Computed values

DFT-r2SCAN gives monoclinic Ir4Sb3AsTe4 (space group Cm) an energy of formation of -0.5 eV per atom. Measurements on CuSO4·5H2O (P-1) find a formation enthalpy of -2279.6 kJ/mol for CuSO4(H2O)5, or -1.1251 eV/atom (chalcanthite, 298.15 K). r2SCAN+rVV10 gives CuSO4·5H2O (space group P-1) an energy of formation of -1.1 eV per atom. r2SCAN+rVV10 predicts that GeWTe3 (space group P-1) has an energy of formation of -0.1 eV per atom. DFT-PBEsol predicts that tetragonal ordered PtTa0.75Nb0.25 (space group I4/mmm) has an energy of formation of -0.7 eV per atom. DFT-r2SCAN gives orthorhombic HgPbP14 (space group Pnma) an energy of formation of -0.1 eV per atom. DFT (LDA) predicts that BeCdSe2 (space group Pmc21) (remark: doubtful: it includes the strain energy of another functional's geometry) has an energy of formation of -0.6 eV per atom. DFT-HSE06 predicts that lithiotantite (LiTa3O8) has an energy of formation of -2.9 eV per atom. DFT-r2SCAN gives triclinic Y4PdAuPb2 (space group P-1) (2 + 2 superlattice) an energy of formation of -0.8 eV per atom. DFT-HSE06 gives tetragonal Ti2Au2Cu2InAl (space group P-4m2) an energy of formation of -0.3 eV per atom. DFT-r2SCAN predicts that PdTaF6 (space group I4/mmm) has an energy of formation of -2.8 eV per atom. DFT-r2SCAN gives orthorhombic La8AgAl2 (space group Immm) an energy of formation of -0.2 eV per atom. DFT-r2SCAN predicts that rhombohedral ScInGaAlO6 (space group R3) has an energy of formation of -2.7 eV per atom. r2SCAN+rVV10 gives HgIn2Se4 (space group I-4) an energy of formation of -0.6 eV per atom. r2SCAN+U+rVV10 gives tetragonal Rb2WI6 (space group I4/m) an energy of formation of -0.9 eV per atom. When Ag3PO4 (cubic, P-43n) is measured, the formation enthalpy is -990 kJ/mol (298 K). RPA@r2SCAN predicts that Ag3PO4 (space group I-42m) has an energy of formation of -1.2 eV per atom. DFT-r2SCAN predicts that monoclinic LuYAl2O6 (space group P21/m) has an energy of formation of -3.6 eV per atom. DFT-HSE06 predicts that monoclinic TiMnSe4 (space group C2/m) (remark: doubtful: it includes the strain energy of another functional's geometry) has an energy of formation of -0.9 eV per atom. DFT-PBEsol gives monoclinic Ir3AgCu4 (space group Cm) an energy of formation of 0.2 eV per atom. DFT-r2SCAN predicts that monoclinic Ti4Nb2Ga3C3 (space group C2/c) has an energy of formation of -0.8 eV per atom. r2SCAN+rVV10 gives LiInGaGeSb (space group R3m) an energy of formation of -0.3 eV per atom. PET-MAD-S 1.6 (machine-learned potential) gives monoclinic Al3B2As4Sb (space group Cm) an energy of formation of -0.2 eV per atom. DFT-r2SCAN predicts that triclinic CeAg2ZnF8 (space group P-1) has an energy of formation of -2.6 eV per atom. DFT-r2SCAN gives monoclinic Y3ZnAl3 (space group C2/m) an energy of formation of -0.5 eV per atom. DFT-r2SCAN predicts that rhombohedral ScAuO2 (space group R-3m) has an energy of formation of -2.5 eV per atom. r2SCAN+U predicts that triclinic Cs2Cu3CoF12 (space group P1) has an energy of formation of -2.2 eV per atom. DFT-r2SCAN gives tetragonal ScW2Mo3 (space group P4/mmm) an energy of formation of 0.1 eV per atom. DFT-r2SCAN predicts that rhombohedral LiHg2IO6 (space group R-3) has an energy of formation of -0.7 eV per atom. DFT-PBEsol gives rhombohedral InNiF6 (space group R-3) (remark: doubtful) an energy of formation of -2.0 eV per atom. DFT-HSE06 gives monoclinic MgGaAlS3Se (space group Cc) an energy of formation of -1.1 eV per atom. LAK gives orthorhombic SnTi2O (space group Cmmm) an energy of formation of -1.2 eV per atom. DFT-HSE06 predicts that cubic IrGa2 (space group Fm-3m) (remark: doubtful: it includes the strain energy of another functional's geometry) has an energy of formation of -0.5 eV per atom. DFT-HSE06 gives double perovskite Cs2NaMoCl6 an energy of formation of -1.8 eV per atom.